1. CdZnGe2Bi4 (I-4, No. 82): optPBE-vdW volume of the conventional unit cell (16 atoms) 559.8 Å³
2. Ni2Se3 (P-31c, No. 163): DFT (r2SCAN) volume of the conventional unit cell (Z = 4) 352.0 Å³
3. InAl4N5 (Imm2, No. 44): PET-OMat-S (machine-learned potential) volume of the conventional unit cell 231.5 Å³, number of formula units Z 2
4. Hg5SeTe4 (R3m, No. 160): PET-OMat-S (machine-learned potential) volume of the conventional unit cell (hexagonal axes) 1073 Å³, number of formula units Z 3
5. PaCo2Sn (Fm-3m, No. 225): DFT (r2SCAN) volume of the conventional unit cell 278.7 Å³, number of atoms in the cell 16
6. Hf3TaRh2 (P4/mmm, No. 123): DFT (r2SCAN) volume of the conventional unit cell 108.2 Å³, number of atoms in the cell 6
7. CsLiZnS2 (I-4m2, No. 119): DFT (r2SCAN) volume of the conventional unit cell 231.4 Å³, number of atoms in the cell 10, volume per atom 23.14 Å³
8. Mg15BeSnSi15As24P8 (P1): r2SCANh volume of the conventional unit cell (64 atoms) 1444 Å³, volume per atom 22.56 Å³
9. W2PtRu (Amm2, No. 38): DFT (PBEsol) volume of the conventional unit cell 237.1 Å³, number of atoms in the cell 16
10. Ca4P2BrI (R-3m, No. 166): PET-MAD-S 1.6 (machine-learned potential) volume of the conventional unit cell (hexagonal axes, 24 atoms) 684.3 Å³
11. rhombohedral LTP: DFT (r2SCAN) volume of the conventional unit cell (hexagonal axes) 1314 Å³, number of formula units Z 6
12. Ti4NbZn3 (Pmmm, No. 47): DFT (r2SCAN) volume of the conventional unit cell 127.4 Å³, number of atoms in the cell 8
13. NpFe2 (Fd-3m, No. 227): DFT (r2SCAN) (remark: doubtful: the run may have ended in a false, metastable or unconverged electronic or spin state) volume of the conventional unit cell (24 atoms) 365.7 Å³
14. SrAl2Ga2 (P-3m1): DFT (PBE) (remark: doubtful: the k-mesh, or the interpolation on it, may be too coarse) volume of the conventional unit cell 124.1 Å³, number of formula units Z 1
15. Cs3H2F (Cmcm, No. 63): DFT (PBEsol) volume of the conventional unit cell 691.8 Å³, number of atoms in the cell 24
16. Na9Sr(CN2)5(N3) (P4/mmm, No. 123): DFT (r2SCAN) volume of the conventional unit cell (28 atoms) 392.0 Å³, volume per atom 14.00 Å³